First-principles data

1. tetragonal BaO2 (I4/mmm): OFR2 unit cell volume 96.72 Å³, number of atoms in the cell 6
2. orthorhombic BeSe2 (Pnnm, no. 58): PBEsol unit cell volume (6 atoms) 103.2 Å³
3. CaSi6N8 (Imm2): PET-OMat-S (machine-learned potential) unit cell volume 360.3 Å³, number of formula units Z 2
4. L12 NbCo3 (Pm-3m, no. 221): r2SCAN conventional cell volume 46.72 Å³, number of atoms in the cell 4
5. hexagonal Pd2Ge3 (P63/mmc, no. 194): HSE06 unit cell volume 174.9 Å³, number of atoms in the cell 10
6. rhombohedral W3Mo3Al2 (R32, no. 155): rev-vdW-DF2 cell volume V (hexagonal axes) 368.6 Å³, number of atoms in the cell 24, volume per atom 15.36 Å³
7. cubic Rb2SCl6 (Fm-3m, no. 225): r2SCAN+rVV10 conventional cell volume 939.6 Å³, number of atoms in the cell 36, volume per atom 26.10 Å³
8. CuCo2O4 (Fd-3m): MACE-MPA-0 (machine-learned potential) unit cell volume 546.6 Å³, number of formula units Z 8, volume per atom 9.761 Å³
9. tetragonal TiCuSiAs (P4/nmm, no. 129): r2SCAN cell volume 116.6 Å³, number of atoms in the cell 8
10. tetragonal SrLaSe2 (P4/nmm, no. 129): r2SCAN conventional cell volume (8 atoms) 235.5 Å³
11. monoclinic Mn5O8 (C2/m, no. 12): PBE+U unit cell volume 288.6 Å³, number of atoms in the cell 26, volume per atom 11.10 Å³
12. tetragonal scandium tantalate (ScTaO4) (P-4m2, no. 115): PBEsol unit cell volume 62.54 Å³, number of atoms in the cell 6